Compound  Space group  Functional  Result
BeMg4S5 (beryllium magnesium sulfide)  I-4m2  r2SCAN+rVV10  unit cell volume 414.2 Å³; number of atoms in the cell 20
Y3Mn2Ge7 (yttrium manganese germanide)  Cmmm  DFT-r2SCAN  conventional cell volume (24 atoms) 462.7 Å³; volume per atom 19.28 Å³
CaRhGe (calcium rhodium germanide)  P4/nmm  DFT-r2SCAN  cell volume V 121.1 Å³; number of atoms in the cell 6; volume per atom 20.18 Å³
γ-CuI  F-43m  LAK  unit cell volume 233.7 Å³; number of atoms in the cell 8
ikunolite (Bi4S3)  R-3m  rev-vdW-DF2  cell volume V (hexagonal axes, 21 atoms) 595.0 Å³
CSi7  R3  CHGNet 0.3.0 (machine-learned potential)  unit cell volume (hexagonal axes) 385.4 Å³; number of formula units Z 3; volume per atom 16.06 Å³
monoclinic sodium nickel dioxide  -  r2SCAN+U  conventional cell volume (Z = 2) 78.64 Å³; volume per atom 9.830 Å³
Ca2MoWO8  I-4  DFT-PBE  cell volume (24 atoms) 322.3 Å³
Mg2SnMoSe6  P-1  r2SCAN+rVV10  volume of the unit cell (Z = 8) 1856 Å³
Mn3B4 (manganese boride)  Immm  DFT-PBEsol  volume of the conventional unit cell (14 atoms) 108.2 Å³
Li3Cu2O4 (lithium copper oxide)  C2/m  DFT-r2SCAN  unit cell volume (18 atoms) 173.5 Å³
Gd(SO4)Cl  P2_1/c  DFT-r2SCAN  cell volume V (Z = 4) 409.9 Å³
PdAgSb4 (palladium silver antimonide)  P4/mmm  DFT-r2SCAN  cell volume V (6 atoms) 152.1 Å³; volume per atom 25.35 Å³
Li4Mo3CrSi4B4P16  R3m  DFT-HSE06  unit cell volume (hexagonal axes, Z = 3) 1462 Å³
Ta-V-Cu compound Ta2V3Cu  R-3m  DFT-HSE06  cell volume (hexagonal axes) 261.3 Å³; number of atoms in the cell 18
Cu3MgSi4O12  Pmc2_1  r2SCAN+U  cell volume V (40 atoms) 471.2 Å³
Na2Sr3LaCuZn4Si5  R3m  r2SCAN+rVV10  unit cell volume (hexagonal axes, 48 atoms) 1076 Å³; volume per atom 22.42 Å³
AgAu3Al4O8  R-3m  SevenNet-0 (machine-learned potential)  volume of the conventional unit cell (hexagonal axes, Z = 3) 552.2 Å³; volume per atom 11.50 Å³
Al2Te2S  Cc  r2SCAN+rVV10  volume of the conventional unit cell 558.6 Å³; number of atoms in the cell 20
Cs2Np3O11 (cesium neptunium oxide)  P4mm  DFT-r2SCAN  cell volume (Z = 1) 299.0 Å³; volume per atom 18.69 Å³
Nb-Mo-Co-Al compound Nb3MoCo3Al  P-6m2  PET-OMat-S (machine-learned potential)  conventional cell volume 118.9 Å³; number of atoms in the cell 8; volume per atom 14.86 Å³
Ti2MoAl2  Amm2  DFT-PBEsol  volume of the conventional unit cell 156.1 Å³; number of formula units Z 2
NaGdTe2 (sodium gadolinium telluride)  Fd-3m  PBE+U  conventional cell volume 2083 Å³; number of atoms in the cell 64; volume per atom 32.55 Å³
LaZrBiO6 (lanthanum zirconium bismuth oxide)  P312  DFT (LDA)  unit-cell volume (9 atoms) 132.5 Å³
MgGa2C2 (magnesium gallium carbide)  P-6m2  DFT-PBE  volume of the conventional unit cell (5 atoms) 70.38 Å³; volume per atom 14.08 Å³
CaPdNiP2 (calcium palladium nickel phosphide)  F222  BEEF-vdW  unit-cell volume 318.2 Å³; number of formula units Z 4
YInIr2O7 (yttrium indium iridium oxide)  Imma  DFT-PBEsol  unit cell volume 507.6 Å³; number of formula units Z 4
HgAg3  Pm-3m  DFT-PBE  volume of the unit cell 75.75 Å³; number of atoms in the cell 4
Ir-Pb compound IrPb  Cmcm  DFT-r2SCAN  volume of the unit cell 168.8 Å³; number of atoms in the cell 8
K2CdGeSe4  I-42m  PET-OMat-S (machine-learned potential)  cell volume V (16 atoms) 466.1 Å³
GaAl2As2Sb  P3m1  DFT (LDA)  volume of the unit cell 146.5 Å³; number of formula units Z 1
PdNiGe  P4/nmm  PET-OMat-S (machine-learned potential)  unit cell volume (6 atoms) 83.00 Å³